Simulation summary

Crystal, Symmetry, System, Theory, Result
tetragonal TlNa2PS4, No. 121, -, PBEsol, elastic stiffness constant C33 34.27 GPa; elastic stiffness constant C44 4.95 GPa; Hill-averaged Poisson ratio 0.369; polycrystalline longitudinal elastic wave velocity vl 3.233 km/s; transverse wave speed cT in a polycrystalline solid 1.471 km/s; elastic Debye temperature θD 170.7 K
tetragonal Ni2RuCdC, No. 123, -, HSE06, elastic stiffness constant C33 536.6 GPa; elastic stiffness constant C44 98.70 GPa; Hill-averaged Poisson ratio 0.289; polycrystalline longitudinal elastic wave velocity vl 6.148 km/s; transverse wave speed cT in a polycrystalline solid 3.351 km/s; elastic Debye temperature θD 487.1 K
Rh5GaP, P4/mmm, -, r2SCAN, elastic stiffness constant C33 327.8 GPa; elastic stiffness constant C44 95.35 GPa; Hill-averaged Poisson ratio 0.335; polycrystalline longitudinal elastic wave velocity vl 5.812 km/s; transverse wave speed cT in a polycrystalline solid 2.892 km/s; elastic Debye temperature θD 401.6 K
CsKOsO4, I-4, -, HISS+SOC, elastic stiffness constant C33 19.46 GPa; elastic stiffness constant C44 2.54 GPa; Hill-averaged Poisson ratio 0.378; polycrystalline longitudinal elastic wave velocity vl 2.347 km/s; transverse wave speed cT in a polycrystalline solid 1.039 km/s; elastic Debye temperature θD 117.8 K
tetragonal MoZr2Ge2, No. 127, using the Ti2MoGe2 cell parameters, PBEsol, elastic stiffness constant C33 391.2 GPa; elastic stiffness constant C44 197.7 GPa; Hill-averaged Poisson ratio 0.279; polycrystalline longitudinal elastic wave velocity vl 7.169 km/s; transverse wave speed cT in a polycrystalline solid 3.969 km/s; elastic Debye temperature θD 530.9 K
tetragonal Pd2PtAl5, No. 139, -, r2SCAN, elastic stiffness constant C33 190.4 GPa; elastic stiffness constant C44 73.66 GPa; Hill-averaged Poisson ratio 0.311; polycrystalline longitudinal elastic wave velocity vl 5.595 km/s; transverse wave speed cT in a polycrystalline solid 2.930 km/s; elastic Debye temperature θD 399.9 K
V2PdAgS4, P-3m1, -, PBEsol, elastic stiffness constant C33 404.0 GPa; elastic stiffness constant C44 23.30 GPa; Hill-averaged Poisson ratio 0.313; polycrystalline longitudinal elastic wave velocity vl 5.598 km/s; transverse wave speed cT in a polycrystalline solid 2.922 km/s; elastic Debye temperature θD 388.3 K
cubic Laves phase Al2La, No. 227, -, BLYP, elastic stiffness constant C33 116 GPa; elastic stiffness constant C44 32.1 GPa; elastic stiffness constant C66 32.1 GPa